Calculated properties

## Li3PSe4 (Pmn21)
Meep, on r²SCAN+rVV10 with the gap of HSE06 results
WGP extinction ratio at 193 nm: 25.0 dB
wire-grid transmission for the passed polarisation at 193 nm: 33 %

## Y<sub>2</sub>ThPd intermetallic (Pnma)
Meep, on r²SCAN results
WGP extinction ratio at 193 nm: 10.9 dB
wire-grid transmission for the passed polarisation at 193 nm: 24 %